Computed values

r²SCAN run on Co₂LaAsN (#63), neutral missing arsenic atom (v_As), under arsenic-rich conditions finished: E_f (unrelaxed) = 3.66 eV, change in total magnetic moment = 0.0 μ_B